DFT results

* BiNbSbSe6 in P-1: r2SCAN+rVV10 conventional cell volume 475.2 Å³, number of atoms in the cell 18
* 2H-AlN: HSE06+D3 volume of the conventional unit cell 40.52 Å³, number of atoms in the cell 4
* C3NbTa2 in P-3m1: DFT (PBEsol) cell volume V 65.88 Å³, number of atoms in the cell 6
* CrHo2O2S4 in P-1: r2SCAN+rVV10 volume of the conventional unit cell 976.3 Å³, number of atoms in the cell 54
* Al9CsIr2 in I41/amd: DFT (r2SCAN) unit-cell volume 848.2 Å³, number of atoms in the cell 48
* Cd5S2Se2Te in I-4m2: MACE-MPA-0 (machine-learned potential) unit cell volume 594.9 Å³, number of formula units Z 2, volume per atom 29.75 Å³
* Cl3In in C2/m: B3LYP (remark: it relaxed far from the starting structure) volume of the conventional unit cell 741.3 Å³, number of formula units Z 4, volume per atom 46.33 Å³
* Co4GeAs in P-6m2: SevenNet-0 (machine-learned potential) volume of the conventional unit cell 69.96 Å³, number of formula units Z 1